Calculated properties

Ba2AcUO6 (space group No. 14) | r²SCAN+U | 5p-projected electron count per Ba site in the occupied bands: 5.9 | occupied Ba 5p band center relative to the valence band maximum: -12.08 eV | 6d-projected electron count per Ac site in the occupied bands: 1.1 | occupied Ac 6d band center relative to the valence band maximum: -3.22 eV | 5f-projected electron count per Ac site in the occupied bands: 0.5 | occupied Ac 5f band center relative to the valence band maximum: -2.60 eV
Ba2Zn3GaGe4 (space group P-4m2) | r2SCAN | 4p-projected electron count per Ga site in the occupied bands: 2.2 | occupied Ga 4p band center relative to the Fermi level: -4.46 eV | 4s-projected electron count per Ge site in the occupied bands: 1.6 | occupied Ge 4s band center relative to the Fermi level: -8.38 eV | 4p-projected electron count per Ge site in the occupied bands: 3.6 | occupied Ge 4p band center relative to the Fermi level: -2.74 eV
KFe4(PO4)3 (space group No. 14) | r²SCAN+U | 3p-projected electron count per K site in the occupied bands: 6.0 | occupied K 3p band center relative to the valence band maximum: -13.09 eV | 3d-projected electron count per Fe site in the occupied bands: 6.2 | occupied Fe 3d band center relative to the valence band maximum: -3.62 eV | 3p-projected electron count per P site in the occupied bands: 1.0 | occupied P 3p band center relative to the valence band maximum: -7.03 eV
La2FeIr4Ge3 (space group No. 115) | r2SCAN | 5d-projected electron count per La site in the occupied bands: 2.2 | occupied La 5d band center relative to the Fermi level: -2.85 eV | 4f-projected electron count per La site in the occupied bands: 0.2 | occupied La 4f band center relative to the Fermi level: -2.16 eV | 3d-projected electron count per Fe site in the occupied bands: 6.5 | occupied Fe 3d band center relative to the Fermi level: -3.43 eV
Zr4SnC2 (space group No. 63) | r2SCAN | 2p-projected electron count per C site in the occupied bands: 3.3 | occupied C 2p band center relative to the Fermi level: -2.92 eV
Ag7Te3S (space group No. 8) | r2SCAN | 3p-projected electron count per S site in the occupied bands: 5.0 | occupied S 3p band center relative to the Fermi level: -3.13 eV
ScTi3Sb2 (space group I4mm) | r2SCAN | 5p-projected electron count per Sb site in the occupied bands: 3.9 | occupied Sb 5p band center relative to the Fermi level: -3.62 eV
AuRhF6 (space group No. 12) | r²SCAN+rVV10 | 5d-projected electron count per Au site in the occupied bands: 9.0 | occupied Au 5d band center relative to the valence band maximum: -2.65 eV | 4d-projected electron count per Rh site in the occupied bands: 6.8 | occupied Rh 4d band center relative to the valence band maximum: -2.58 eV | 2p-projected electron count per F site in the occupied bands: 5.5 | occupied F 2p band center relative to the valence band maximum: -4.18 eV
CsKEu2Sb2 (space group No. 99) | r²SCAN+rVV10 | 5p-projected electron count per Cs site in the occupied bands: 5.9 | occupied Cs 5p band center relative to the valence band maximum: -10.15 eV | 3p-projected electron count per K site in the occupied bands: 6.0 | occupied K 3p band center relative to the valence band maximum: -15.85 eV | 5d-projected electron count per Eu site in the occupied bands: 1.4 | 4f-projected electron count per Eu site in the occupied bands: 6.9
CaRh5P2 (space group No. 71) | r2SCAN | 4d-projected electron count per Rh site in the occupied bands: 8.3 | occupied Rh 4d band center relative to the Fermi level: -2.66 eV | 3p-projected electron count per P site in the occupied bands: 3.4 | occupied P 3p band center relative to the Fermi level: -5.33 eV
MnNiPdAl (space group No. 119) | r2SCAN | 3p-projected electron count per Al site in the occupied bands: 2.6 | occupied Al 3p band center relative to the Fermi level: -3.82 eV
AgPtAsO6 (space group No. 163) | r2SCAN | 4p-projected electron count per As site in the occupied bands: 1.1 | occupied As 4p band center relative to the Fermi level: -6.21 eV | 2p-projected electron count per O site in the occupied bands: 4.9 | occupied O 2p band center relative to the Fermi level: -3.73 eV
Al4Si (space group No. 87) | r2SCAN | 3p-projected electron count per Al site in the occupied bands: 2.0 | occupied Al 3p band center relative to the Fermi level: -4.92 eV | 3p-projected electron count per Si site in the occupied bands: 2.6 | occupied Si 3p band center relative to the Fermi level: -4.51 eV
Pd5SnP (space group No. 123) | r2SCAN | 4d-projected electron count per Pd site in the occupied bands: 9.3 | occupied Pd 4d band center relative to the Fermi level: -3.55 eV | 5s-projected electron count per Sn site in the occupied bands: 1.4 | occupied Sn 5s band center relative to the Fermi level: -8.22 eV | 5p-projected electron count per Sn site in the occupied bands: 2.6 | occupied Sn 5p band center relative to the Fermi level: -4.39 eV
WNi14Ga (space group No. 123) | r2SCAN | 4p-projected electron count per Ga site in the occupied bands: 2.7 | occupied Ga 4p band center relative to the Fermi level: -4.56 eV
Pd4Pt5Al4 (space group No. 87) | r2SCAN | 4d-projected electron count per Pd site in the occupied bands: 9.3 | occupied Pd 4d band center relative to the Fermi level: -3.07 eV | 5d-projected electron count per Pt site in the occupied bands: 9.1 | occupied Pt 5d band center relative to the Fermi level: -3.63 eV | 3p-projected electron count per Al site in the occupied bands: 2.1 | occupied Al 3p band center relative to the Fermi level: -4.54 eV
BaSrSn4 (space group No. 10) | r2SCAN | 5p-projected electron count per Ba site in the occupied bands: 5.9 | occupied Ba 5p band center relative to the Fermi level: -14.55 eV | 5s-projected electron count per Sn site in the occupied bands: 1.5 | occupied Sn 5s band center relative to the Fermi level: -7.78 eV | 5p-projected electron count per Sn site in the occupied bands: 3.1 | occupied Sn 5p band center relative to the Fermi level: -2.86 eV
BiAuO3 (space group No. 57) | r2SCAN | 2p-projected electron count per O site in the occupied bands: 5.0 | occupied O 2p band center relative to the valence band maximum: -3.78 eV
Ni2Rh7 (space group No. 162) | r2SCAN | 3d-projected electron count per Ni site in the occupied bands: 8.7 | occupied Ni 3d band center relative to the Fermi level: -2.26 eV | 4d-projected electron count per Rh site in the occupied bands: 8.2 | occupied Rh 4d band center relative to the Fermi level: -3.09 eV